Simulation summary

crystal; space group; case; observed; functional; remark; result
VPO4 (vanadium(III) phosphate); Pnma; -; -; r2SCAN+U; -; "electron density of states mass 8.2 m_e; effective density of conduction states at 300 K 5.9e+20 per cm³; distance to the next conduction band of its spin 0.00 eV; hole mass 5.2 m_e; hole density of states mass 7.4 m_e; effective density of valence states at 300 K 5.1e+20 per cm³"
Cd1 F2 Na2 O1; I4/mmm; -; -; r2SCAN+rVV10; -; bulk modulus 86 GPa
CuC4N2H4Cl2; C2/m; -; -; r2SCAN+rVV10; -; net magnetic moment 0.0 μB per atom
Si0.65Na0.35Ox glass; -; -; -; r2SCAN+rVV10; a learned potential made the glass; "mean Born charge (Na) 1.07 e; mean Born charge (O) -1.60 e; mean Born charge (Si) 3.05 e"
Cu4Bi4Hf2O8Se3S; Amm2; -; -; r2SCAN; doubtful: the cell and its end members may not have kept one structure; energy of mixing from Cu2Bi2HfO4Se2 and Cu2Bi2HfO4S2 in the I4/mmm structure 1.199 meV/atom
Ag1 Ge1 La3 S7; P63; positive charge carriers (holes); -; HSE06 with spin–orbit coupling; -; "Seebeck coefficient at 600 K (doping 1e+18 per cm³) 672 μV/K; Seebeck coefficient at 600 K (doping 1e+19 per cm³) 474 μV/K; Seebeck coefficient at 600 K (doping 1e+20 per cm³) 281 μV/K; Seebeck coefficient at 600 K (doping 1e+21 per cm³) 107 μV/K"
SO3 (sulfur trioxide); Ama2; -; "SO3 (gamma, Pna21): density 2290 kg/m³, or 2.29 g/cm³ (263 K); SO3 (phase not stated): cohesive energy 1480.8 kJ/mol (enthalpy of atomisation at 298 K)"; r2SCAN+rVV10; -; "energy above hull 34 meV/atom; cohesive energy 4.04 eV/atom; density 2.65 g/cm³"
F8 H14 Mg11 N2 O20 Zn1; P1; -; -; HSE06; -; calculated band gap 5.0 eV
Cd6SSe5; P3m1; -; -; PBEsol; -; "lowest optical phonon at the zone centre (negative if imaginary) 21.61 cm⁻¹; mean lattice thermal conductivity at 300 K 6.113 W/(m K); lattice thermal conductivity across the c axis at 300 K 6.399 W/(m K); mean lattice thermal conductivity at 300 K with a single isotope of each element 6.245 W/(m K)"
P1 Se2 Y4; R-3m; -; -; r2SCAN+rVV10; -; resistivity times mean free path along worst axis 83.4 ×10⁻¹⁶ Ω m²
Ba4 In1 O2; Ima2; -; -; r2SCAN+rVV10; -; "field gradient Vzz (In) 10.8 ×10²¹ V/m²; field gradient's asymmetry (In) 0.52; quadrupole coupling size (In) 202 MHz; highest NQR line (In) 32.8 MHz"
Ag1 In1 O5 S1(110) slab; C2/c; outermost layer O, subsurface AgOS; -; r2SCAN; -; outer atoms move out from slab middle (O) -0.25 Å
Ca1 O8 Sn1 Sr1 Ti2; Cm; -; -; LAK; doubtful: it includes the strain energy of another functional's geometry; formation energy -3.1 eV per atom
La2Ir3PtSi4; P-4m2; -; -; r2SCAN; -; states at the Fermi level 0.48 per eV per atom
Bi1 In2 P1; I-42d; -; -; r2SCAN+rVV10; -; "density 6.29 g/cm³; energy above competing phases 37 meV/atom; cohesive energy 3.01 eV/atom; states at Fermi level 0.00 per eV per atom"
Cs1 O8 P1 Sb2; C2/m; -; -; r2SCAN+rVV10; -; calculated least direct gap 3.25 eV
Zr6O5; Imm2; -; -; r2SCAN; -; calculated least direct gap 0.57 eV
Br1 Cl1 Cs2 F4 Te1; C2/c; -; -; r2SCAN; -; bulk modulus 10 GPa
Al7 F1 O16 Sr6; I-42d; -; -; r2SCAN; -; "shear modulus 51.5 GPa; Young's modulus 133 GPa; Poisson ratio 0.29; density 3.52 g/cm³; hydrostatic bulk modulus 106 GPa; universal anisotropy index 0.09"
C6H17Cl2N3O5Pt; P-1; -; -; r2SCAN+rVV10; -; cohesive energy with spin-orbit coupling 4.15 eV/atom
Mo1 Si2 Ti1; Pmm2; -; -; PBEsol; -; "lowest optical phonon at the zone centre (negative if imaginary) 182.6 cm⁻¹; electron-phonon coupling constant λ 0.412; electrons' mean free path at 300 K 6.842 nm"
Mn1 O4 Sc2(111) slab; Fd-3m; outermost layer half a plane of Sc, subsurface Mn, from the bulk band edges; -; r2SCAN+U; -; surface electron affinity 0.0 eV
Tl2Nb3Br9; C2/m; at 600 K; -; r2SCAN+rVV10; -; "lattice thermal conductivity 0.26 W/(m K); isotopically pure lattice thermal conductivity 0.26 W/(m K); lattice thermal conductivity in 100 nm grains 0.24 W/(m K); lattice thermal diffusivity 0.18 mm²/s; isochoric heat capacity 1.43 MJ/(m³ K); heat capacity weighted anharmonic linewidth percent of frequency 7.0"
Ba7Bi4O; C2/m; -; -; r2SCAN+rVV10; -; "electrons per atom (filled shells, Ba 5p) 5.9; band centre from the valence band top (filled shells, Ba 5p) -13.51 eV; electrons per atom (filled shells, Bi 6s) 1.8; band centre from the valence band top (filled shells, Bi 6s) -9.37 eV; electrons per atom (filled shells, Bi 6p) 4.8; band centre from the valence band top (filled shells, Bi 6p) -0.87 eV"
Li2O2 (lithium peroxide); P-62m; carbon incorporated on the oxygen sublattice (C_O), site 4h at 1/3 2/3 0.19, in equilibrium with the phases into which the crystal would decompose; -; r2SCAN with HSE06 band edges; further charges may be stable; "formation energy with Fermi level at valence band top (charge 0) 6.38 eV; formation energy with Fermi level at valence band top (charge -1) 7.70 eV; formation energy with Fermi level at valence band top (charge -2) 9.95 eV"
Br4 Cs2 O2 Os1; C2/m; -; -; r2SCANh; -; volume 33 Å³ per atom
Ba2Cu2Cd2S5; C2/m; K on Ba's site, in the growth that favours it most; -; r2SCAN with HSE06 band edges; further charges may be stable; "formation energy with Fermi level at valence band top (charge +1) 1.67 eV; formation energy with Fermi level at valence band top (charge 0) 0.73 eV; formation energy with Fermi level at valence band top (charge -1) 1.05 eV"
La2 Mg1 O1 Sc1; P4/mmm; neutral vacant lanthanum site (Va_La), La-rich; -; r2SCAN; -; "unrelaxed formation energy 2.23 eV; change of net moment 0.0 μB"
alpha-Al2O3; R-3c; Zn on Al's site next to interstitial Cu; -; HSE06; Zn_Al–Cu_i can rearrange into a lower defect; "transition level above valence band (+1/0) 3.16 eV; transition level below conduction band (+1/0) 4.95 eV"
CaCr2P2; I4/mmm; -; -; r2SCAN; metallic, and in good metals electrons carry most of the heat; "bulk over shear modulus 1.81; longitudinal sound speed 5.36 km/s; transverse sound speed 3.03 km/s; mean sound speed 3.37 km/s; Debye temperature 387 K; minimum lattice thermal conductivity 0.95 W/(m K)"
Rb2MnF6 (rubidium hexafluoromanganate(IV)); P63mc; -; -; r2SCAN+U; -; site moments (Mn) 2.50 μB
Cl6 In2 Rb1 Sc1; R3; -; -; PBEsol; -; "lowest optical phonon at the zone centre (negative if imaginary) 41.44 cm⁻¹; mean electronic relative permittivity 3.619; long-wavelength refractive index (mean over directions) 1.902"